{"formula": "Se4Sn3Zn", "sg": "Amm2, #38", "xc": "hybrid DFT (HSE06)", "conventional cell volume (16 atoms) [Å³]": 429.5}
{"formula": "MoRuV2", "sg": "Fm-3m, #225", "xc": "DFT (r2SCAN)", "cell volume [Å³]": 220.1, "number of formula units Z": 4, "volume per atom [Å³]": 13.76}
{"formula": "GeSn", "sg": "P2/c, #13", "xc": "DFT (PBE)", "cell volume V [Å³]": 95.61, "number of formula units Z": 2}
{"formula": "Ba2Al3InO8", "sg": "P3", "xc": "DFT (PBEsol)", "unit-cell volume [Å³]": 219.9, "number of formula units Z": 1, "volume per atom [Å³]": 15.71}
{"formula": "RbBrCl2", "sg": "R-3m", "xc": "DFT (r2SCAN)", "volume of the conventional unit cell (hexagonal axes, Z = 3) [Å³]": 366.8}
{"formula": "AgCu4Pt3", "sg": "Pmm2, #25", "xc": "optPBE-vdW", "unit cell volume (8 atoms) [Å³]": 115.3, "volume per atom [Å³]": 14.41}
{"formula": "AsCoTe", "sg": "Pmn21, #31", "xc": "SG4", "volume of the unit cell (Z = 2) [Å³]": 106.5}
{"formula": "Ga6ScY", "sg": "P4/mmm, #123", "xc": "DFT (r2SCAN)", "conventional cell volume (8 atoms) [Å³]": 144.2}